| Compound | Symmetry | System | Method | Result |
|---|---|---|---|---|
| tetragonal FeSr2O3Br | P4/nmm, No. 129 | T/K = 300 | r2SCAN+U+rVV10 | cubic forces at classical thermal displacements percent of harmonic 16; four phonon percent of heat carrying phonons scattering 9; tunnelling percent of conductivity 7 |
| monoclinic CePb2Cs3S6 | C2/m, No. 12 | - | r2SCAN+rVV10 | formation energy -1.30 eV per atom |
| AuSn2Bi | Cmcm | - | r2SCAN+rVV10 | resistivity times mean free path along worst axis 51.6 ×10⁻¹⁶ Ω m² |
| Sr2GeO4 | I4/mmm | - | BEEF-vdW | volume 13.6 Å³ per atom |